{"formula": "monoclinic CuRh2Zn", "sg": "Cm, #8", "xc": "r2SCAN meta-GGA", "nearest neighbours (Cu–Zn) [Å]": 2.60, "nearest neighbours (Rh–Rh) [Å]": 2.60}
{"formula": "triclinic Br8KNaNp2", "sg": "P-1, #2", "xc": "r2SCAN+rVV10", "nearest neighbours (Np–Br) [Å]": 2.84, "nearest neighbours (Na–Br) [Å]": 2.89, "nearest neighbours (K–Br) [Å]": 3.15}
{"formula": "trigonal CoNiO6Pu", "sg": "P-31c, #163", "xc": "r2SCAN+U", "nearest neighbours (Co–O) [Å]": 1.91, "nearest neighbours (Pu–O) [Å]": 2.01, "nearest neighbours (Ni–O) [Å]": 2.07}
{"formula": "hexagonal B2InNb4P", "sg": "P-6m2, #187", "xc": "r2SCAN meta-GGA", "nearest neighbours (Nb–B) [Å]": 2.24, "nearest neighbours (Nb–P) [Å]": 2.55, "nearest neighbours (Nb–In) [Å]": 3.04}
{"formula": "tetragonal Pt6SnZr", "sg": "P4/mmm, #123", "xc": "r2SCAN meta-GGA", "nearest neighbours (Pt–Pt) [Å]": 2.82, "nearest neighbours (Zr–Pt) [Å]": 2.82, "nearest neighbours (Pt–Sn) [Å]": 2.84}
{"formula": "tetragonal CoCrO6Sb", "sg": "P42nm, #102", "xc": "r2SCAN+U", "nearest neighbours (Co–O) [Å]": 1.91, "nearest neighbours (Cr–O) [Å]": 1.91, "nearest neighbours (Sb–O) [Å]": 1.97}
{"formula": "CsRbMoS4", "sg": "P21/m", "xc": "r2SCAN+rVV10", "nearest neighbours (Mo–S) [Å]": 2.18, "nearest neighbours (Rb–S) [Å]": 3.29, "nearest neighbours (Cs–S) [Å]": 3.57}
{"formula": "hexagonal Ni3Pr7", "sg": "P63mc, #186", "xc": "r2SCAN meta-GGA", "nearest neighbours (Pr–Ni) [Å]": 2.83}